Calculated properties

BaMgS2 (space group Pmmn, orthorhombic) by r2SCAN+rVV10 => hydrostatic pressure coefficient of the energy gap -24.2 meV/GPa, calculated hydrostatic deformation potential of the gap (dE_g/dlnV) 1.31 eV, calculated rate of change of the minimum vertical gap with the natural logarithm of volume 1.31 eV, inverse volume compressibility 54.2 GPa
CaAg3O4 (space group Pm-3n, cubic) by r²SCAN => DOS at EF 0.35 per eV per atom
LiBaAs (space group P-6m2, hexagonal), T/K = 600 by r2SCAN+rVV10 => phonon thermal conductivity along the a axis 1.7 W/(m K), LTC along the b-axis 1.7 W/(m K), κL along c 1.9 W/(m K)
orthorhombic CoTe2 (space group Pnnm, orthorhombic) by r²SCAN => Fermi-level density of states g(EF) in the presence of SOC 0.26 per eV per atom
Nd2CdHg (space group P4/mmm, tetragonal), 1/1 SL by HSE06 (remark: doubtful: the cells may be in different spin or electronic states, so their differences needn't come from the stated change) => V/N 28 Å^3/atom
Ca2Gd2O5 (space group C2/m, monoclinic) by r²SCAN => maximum local magnetic moment 6.85 μ_B, volume magnetization μ0M 0.00 T, ferromagnetic stabilization energy relative to the lowest competing magnetic order -4 meV per magnetic atom
monoclinic ZrO2, interstitial F neighboring an Y-on-Zr substitution by HSE06 (remark: Y_Zr–F_i(0) can rearrange into a lower defect; the host may rearrange around Y_Zr–F_i(0); Y_Zr–F_i can rearrange into a lower defect; F_i(+1) can rearrange into a lower defect; F_i can rearrange into a lower defect) => E_bind ((Y_Zr–F_i)^{0} from Y_Zr^{-} + F_i^{+}, isolated defects minus complex) 2.08 eV
Ta5AlGe2 (space group I4/mcm, tetragonal) by r²SCAN => DOS at EF 0.18 per eV per atom
Sb3SeCl7 (space group Cm) by r2SCAN+rVV10 => E_hull 61 meV per atom, atomization energy per atom 2.76 eV/atom, D_calc 3.37 g/cm3, formation energy with SOC -0.909 eV/atom
C5H5NO4S (space group P212121, orthorhombic) by HSE06 => calculated bandgap energy 5.2 eV
CdTe, Cl migration by the vacancy mechanism, zinc-blende, on Te's site, paired with a vacancy of Te, charge +3 by r²SCAN (remark: The guest and the vacancy have formal charges of one sign, so they may repel, and be kept together only by the definition; The lowest form's or the saddle's largest moves, in the smaller cell and then in HSE06, add up to over 0.8 Å, so HSE06's value is less sure; this method missed its lab check) => migration barrier in all three dimensions 1.09 eV
CdAs (space group Pbca, orthorhombic) by r2SCAN+rVV10 => E_form -0.1 eV/atom
Pd2PtZn (space group P4/mmm) by r²SCAN => E_form -0.3 eV/atom
Sr2Pd2In (space group Immm, orthorhombic) by r²SCAN => magnitude of CQ(Pd) 138 MHz, highest ν_NQR(Pd) 37.5 MHz, Vzz(In) 8.99 ×10²¹ V/m², indium electric field gradient (EFG) asymmetry parameter 0.47, magnitude of CQ(In) 168 MHz, highest ν_NQR(In) 27.5 MHz
NiCoSnF6 (space group P312) by r2SCAN+U => magnetization M 0.0 μ_B/atom
Ni2Si(100) [Pnma] with a CoPt(100) [P4/mmm] overlayer by r2SCAN+rVV10 => work of separation (WoS) 4.40 J m⁻², minimum atom–atom distance between film and substrate 2.36 Å, Φ(CoPt) − Φ(Ni2Si) -0.134 eV
Fm-3m TaC(100) on P-3m1 AgScSe2(10-10) by r2SCAN+rVV10 => minimum atom–atom distance between film and substrate 2.31 Å, interface dipole -1.57 eV
Tl2BaSn2Se4 (space group C2/m, monoclinic) by r2SCAN+rVV10 => Vzz(Tl) -8.84 ×10²¹ V/m², thallium electric field gradient (EFG) asymmetry parameter 0.26, Vzz(Ba) -8.94 ×10²¹ V/m², barium electric field gradient (EFG) asymmetry parameter 0.67, magnitude of CQ(Ba) 51.0 MHz, highest ν_NQR(Ba) 27.3 MHz
BiGa2S4 (space group P4/nnc), Ga vacancy, site 4d at 0.25 0.75 0, in the growth that favours it most by r2SCAN with HSE06 band edges (remark: further charges may be stable) => defect formation energy of the +3 charge state for EF at the valence band edge 0.49 eV, defect formation energy of the +1 charge state for EF at the valence band edge 1.56 eV, defect formation energy of the -1 charge state for EF at the valence band edge 3.28 eV, defect formation energy of the -2 charge state for EF at the valence band edge 5.15 eV, defect formation energy of the -3 charge state for EF at the valence band edge 6.32 eV
two-layer MoO2Br2 by r2SCAN+rVV10 => reversible work of separation per unit interface area 0.221 J m⁻², shear-mode force constant per unit area 14.0 GPa/nm, vdW gap between facing atomic planes 2.67 Å
Li4Be3(AsO4)3Cl (space group P-43n, cubic), T/K = 300 by r²SCAN => median phonon MFP for thermal transport 140 nm, median group velocity of heat-carrying phonons 3.3 km s⁻¹, median lifetime of the phonons responsible for heat conduction 36 ps
CrTa2O5N (space group P21) by HSE06 => maximum absolute local magnetic moment on Cr (atomic-sphere integration) 2.46 μ_B
Mg8Ag6AlGa (space group I4/mmm, tetragonal) by HISS => density of states within about 0.4 eV of the Fermi energy 0.251 states/eV per atom
Ag2Te2Se (space group C2/m, monoclinic), +3.6% [100]/[010] shear strain by r²SCAN => lowest zone-centre optic mode frequency (negative when imaginary) 41.29 1/cm